First-principles data

Calculations on melt-quenched amorphous Te51Ge25As24 with r²SCAN+rVV10 (remark: a learned potential made the glass) yield a specific heat capacity in the harmonic approximation at 500 K of 0.243 kJ/(kg K) and a specific heat capacity in the harmonic approximation at 600 K of 0.244 kJ/(kg K).
With r²SCAN+rVV10, we obtain for melt-quenched amorphous Zn0.59In0.41O1.205 (remark: a learned potential made the glass) a specific heat capacity in the harmonic approximation at 500 K of 0.481 kJ/(kg K) and a specific heat capacity in the harmonic approximation at 600 K of 0.494 kJ/(kg K).
With r²SCAN+rVV10, we obtain for amorphous In74Ga26 oxide (remark: a learned potential made the glass) a specific heat capacity in the harmonic approximation at 500 K of 0.444 kJ/(kg K) and a specific heat capacity in the harmonic approximation at 600 K of 0.457 kJ/(kg K).
Calculations on melt-quenched amorphous ZrO2-Nb2O5-TiO2 (molar ratio 60.6:21.2:18.2) with r²SCAN+rVV10 (remark: a learned potential made the glass) yield a specific heat capacity in the harmonic approximation at 500 K of 0.584 kJ/(kg K) and a specific heat capacity in the harmonic approximation at 600 K of 0.604 kJ/(kg K).
With r²SCAN+rVV10, we obtain for melt-quenched amorphous Ta2O5-Bi2O3-Al2O3-WO3 (molar ratio 63.2:19.8:5.7:11.3) (remark: a learned potential made the glass) a specific heat capacity in the harmonic approximation at 100 K of 0.128 kJ/(kg K), a specific heat capacity in the harmonic approximation at 150 K of 0.184 kJ/(kg K), a specific heat capacity in the harmonic approximation at 200 K of 0.227 kJ/(kg K), a specific heat capacity in the harmonic approximation at 250 K of 0.259 kJ/(kg K), a specific heat capacity in the harmonic approximation at 300 K of 0.284 kJ/(kg K) and a specific heat capacity in the harmonic approximation at 400 K of 0.317 kJ/(kg K).
With r²SCAN+rVV10, we obtain for amorphous Ba37Zr32La31 oxide (remark: a learned potential made the glass) a specific heat capacity in the harmonic approximation at 100 K of 0.183 kJ/(kg K), a specific heat capacity in the harmonic approximation at 150 K of 0.252 kJ/(kg K), a specific heat capacity in the harmonic approximation at 200 K of 0.300 kJ/(kg K), a specific heat capacity in the harmonic approximation at 250 K of 0.331 kJ/(kg K), a specific heat capacity in the harmonic approximation at 300 K of 0.353 kJ/(kg K) and a specific heat capacity in the harmonic approximation at 400 K of 0.379 kJ/(kg K).
Calculations on a-Fe51B20Ni18Nb11 with DFT (r2SCAN) (remark: a learned potential made the glass) yield a specific heat capacity in the harmonic approximation at 500 K of 0.455 kJ/(kg K) and a specific heat capacity in the harmonic approximation at 600 K of 0.463 kJ/(kg K).
With r²SCAN+rVV10, we obtain for melt-quenched amorphous As27Ge27S26Se20 (remark: a learned potential made the glass) a specific heat capacity in the harmonic approximation at 100 K of 0.237 kJ/(kg K), a specific heat capacity in the harmonic approximation at 150 K of 0.297 kJ/(kg K), a specific heat capacity in the harmonic approximation at 200 K of 0.330 kJ/(kg K), a specific heat capacity in the harmonic approximation at 250 K of 0.349 kJ/(kg K), a specific heat capacity in the harmonic approximation at 300 K of 0.360 kJ/(kg K) and a specific heat capacity in the harmonic approximation at 400 K of 0.373 kJ/(kg K).
With r²SCAN+rVV10, we obtain for amorphous Sn50Ge28W17Al5 oxide (remark: a learned potential made the glass) a specific heat capacity in the harmonic approximation at 100 K of 0.167 kJ/(kg K), a specific heat capacity in the harmonic approximation at 150 K of 0.246 kJ/(kg K), a specific heat capacity in the harmonic approximation at 200 K of 0.306 kJ/(kg K), a specific heat capacity in the harmonic approximation at 250 K of 0.353 kJ/(kg K), a specific heat capacity in the harmonic approximation at 300 K of 0.389 kJ/(kg K) and a specific heat capacity in the harmonic approximation at 400 K of 0.437 kJ/(kg K).
With r²SCAN+rVV10, we obtain for amorphous Zr58Hf42 oxide (remark: a learned potential made the glass) a specific heat capacity in the harmonic approximation at 500 K of 0.419 kJ/(kg K) and a specific heat capacity in the harmonic approximation at 600 K of 0.433 kJ/(kg K).
Calculations on amorphous Si57Ba25Al12B6 oxynitride with 57% N with r²SCAN+rVV10 (remark: a learned potential made the glass) yield a specific heat capacity in the harmonic approximation at 500 K of 0.632 kJ/(kg K) and a specific heat capacity in the harmonic approximation at 600 K of 0.668 kJ/(kg K).
With r²SCAN+rVV10, we obtain for amorphous Hf51Y28Al21 oxynitride with 47% N (remark: a learned potential made the glass) a specific heat capacity in the harmonic approximation at 100 K of 0.132 kJ/(kg K), a specific heat capacity in the harmonic approximation at 150 K of 0.196 kJ/(kg K), a specific heat capacity in the harmonic approximation at 200 K of 0.247 kJ/(kg K), a specific heat capacity in the harmonic approximation at 250 K of 0.286 kJ/(kg K), a specific heat capacity in the harmonic approximation at 300 K of 0.315 kJ/(kg K) and a specific heat capacity in the harmonic approximation at 400 K of 0.353 kJ/(kg K).
Calculations on amorphous Ge41As20Sn8Te31 with r²SCAN+rVV10 (remark: a learned potential made the glass) yield a specific heat capacity in the harmonic approximation at 500 K of 0.262 kJ/(kg K) and a specific heat capacity in the harmonic approximation at 600 K of 0.263 kJ/(kg K).
Calculations on melt-quenched amorphous Si0.5La0.31Zr0.19O0.94N0.6 with r²SCAN+rVV10 (remark: a learned potential made the glass) yield a specific heat capacity in the harmonic approximation at 100 K of 0.178 kJ/(kg K), a specific heat capacity in the harmonic approximation at 150 K of 0.268 kJ/(kg K), a specific heat capacity in the harmonic approximation at 200 K of 0.340 kJ/(kg K), a specific heat capacity in the harmonic approximation at 250 K of 0.397 kJ/(kg K), a specific heat capacity in the harmonic approximation at 300 K of 0.443 kJ/(kg K) and a specific heat capacity in the harmonic approximation at 400 K of 0.508 kJ/(kg K).
With r²SCAN+rVV10, we obtain for melt-quenched amorphous Se34As27Ge21Si18 (remark: a learned potential made the glass) a specific heat capacity in the harmonic approximation at 100 K of 0.225 kJ/(kg K), a specific heat capacity in the harmonic approximation at 150 K of 0.280 kJ/(kg K), a specific heat capacity in the harmonic approximation at 200 K of 0.311 kJ/(kg K), a specific heat capacity in the harmonic approximation at 250 K of 0.329 kJ/(kg K), a specific heat capacity in the harmonic approximation at 300 K of 0.340 kJ/(kg K) and a specific heat capacity in the harmonic approximation at 400 K of 0.352 kJ/(kg K).
Calculations on amorphous B49H30N21 at 2.272 g/cm³ with r²SCAN+rVV10 (remark: a learned potential made the glass) yield a specific heat capacity in the harmonic approximation at 500 K of 1.73 kJ/(kg K) and a specific heat capacity in the harmonic approximation at 600 K of 1.94 kJ/(kg K).
With r²SCAN+rVV10, we obtain for amorphous As20Te80 (remark: a learned potential made the glass) a specific heat capacity in the harmonic approximation at 500 K of 0.211 kJ/(kg K) and a specific heat capacity in the harmonic approximation at 600 K of 0.212 kJ/(kg K).
With r²SCAN+rVV10, we obtain for amorphous Ge25In13Se62 (remark: a learned potential made the glass) a specific heat capacity in the harmonic approximation at 500 K of 0.298 kJ/(kg K) and a specific heat capacity in the harmonic approximation at 600 K of 0.300 kJ/(kg K).
Calculations on melt-quenched amorphous Hf0.55Al0.45O0.71N0.71 with r²SCAN+rVV10 (remark: a learned potential made the glass) yield a specific heat capacity in the harmonic approximation at 500 K of 0.397 kJ/(kg K) and a specific heat capacity in the harmonic approximation at 600 K of 0.414 kJ/(kg K).
With r²SCAN+rVV10, we obtain for melt-quenched amorphous N35Si65 (mass density 2.270 g cm⁻³) (remark: a learned potential made the glass) a specific heat capacity in the harmonic approximation at 500 K of 0.911 kJ/(kg K) and a specific heat capacity in the harmonic approximation at 600 K of 0.955 kJ/(kg K).
With r²SCAN+rVV10, we obtain for melt-quenched amorphous Al0.72Si0.28O0.82N0.55 (remark: a learned potential made the glass) a specific heat capacity in the harmonic approximation at 100 K of 0.203 kJ/(kg K), a specific heat capacity in the harmonic approximation at 150 K of 0.370 kJ/(kg K), a specific heat capacity in the harmonic approximation at 200 K of 0.522 kJ/(kg K), a specific heat capacity in the harmonic approximation at 250 K of 0.650 kJ/(kg K), a specific heat capacity in the harmonic approximation at 300 K of 0.754 kJ/(kg K) and a specific heat capacity in the harmonic approximation at 400 K of 0.902 kJ/(kg K).
Calculations on melt-quenched amorphous SnO2-SiO2-Ga2O3 (molar ratio 51.7:33.3:14.9) with r²SCAN+rVV10 (remark: a learned potential made the glass) yield a specific heat capacity in the harmonic approximation at 100 K of 0.187 kJ/(kg K), a specific heat capacity in the harmonic approximation at 150 K of 0.279 kJ/(kg K), a specific heat capacity in the harmonic approximation at 200 K of 0.353 kJ/(kg K), a specific heat capacity in the harmonic approximation at 250 K of 0.411 kJ/(kg K), a specific heat capacity in the harmonic approximation at 300 K of 0.457 kJ/(kg K) and a specific heat capacity in the harmonic approximation at 400 K of 0.519 kJ/(kg K).
With r²SCAN+rVV10, we obtain for melt-quenched amorphous Al0.37Si0.33B0.3O1.13N0.36 (remark: a learned potential made the glass) a specific heat capacity in the harmonic approximation at 500 K of 1.05 kJ/(kg K) and a specific heat capacity in the harmonic approximation at 600 K of 1.12 kJ/(kg K).